First-principles data

1. TaTiGe (P4/nmm): mBEEF volume of the unit cell (Z = 2) 99.81 Å³
2. rhombohedral Bi (R-3m): DFT-HSE06 volume of the unit cell (hexagonal axes, 6 atoms) 215.8 Å³
3. AlAuS₂ (C2/c): PET-MAD-S 1.6 (machine-learned potential) volume of the unit cell 303.7 Å³, number of atoms in the cell 16
4. Ti₂KCP (P4mm): DFT (LDA) volume of the unit cell (5 atoms) 103.7 Å³
5. AgTe₂I (C2): r²SCAN+rVV10 volume of the unit cell (Z = 4) 569.1 Å³, volume per atom 35.57 Å³
6. SnZrSr₂O₆ (I4/m): MACE-MPA-0 (machine-learned potential) volume of the unit cell (20 atoms) 280.7 Å³
7. GaIn₂YN₄ (I4/mmm): DFT-PBE volume of the unit cell (Z = 2) 205.1 Å³, volume per atom 12.82 Å³
8. MnZr₃ (P4/mmm): DFT-PBE volume of the unit cell 78.36 Å³, number of formula units Z 1
9. ordered ZrRhSb₀.₂₅As₀.₇₅ (P4̄3m): PET-MAD-S 1.6 (machine-learned potential) volume of the unit cell (12 atoms) 232.1 Å³
10. TaFePb₂O₆ (P4/mmm): rMS-RPBEl (remark: not the ground state) volume of the unit cell 131.2 Å³, number of atoms in the cell 10
11. GaNb₂Ta (P4₂/mmc): DFT-PBEsol volume of the unit cell 134.6 Å³, number of atoms in the cell 8
12. Rh₁₂NbHf₃ (Im3̄m): DFT-PBEsol volume of the unit cell (32 atoms) 466.3 Å³
13. Al₆MnSi₂ (P6̄2m): DFT-r2SCAN volume of the unit cell (9 atoms) 136.0 Å³
14. ordered Mg₀.₂₅Cd₀.₇₅S₀.₂₅Te₀.₇₅ (Pm): PET-MAD-S 1.6+D3(BJ) (machine-learned potential) volume of the unit cell (8 atoms) 251.6 Å³
15. WTa (Fd3̄m): DFT-r2SCAN volume of the unit cell (Z = 8) 268.2 Å³
16. 2H-CuInO2 (P63/mmc): PET-OMAD-S+D3(BJ) (machine-learned potential) volume of the unit cell 107.1 Å³, number of atoms in the cell 8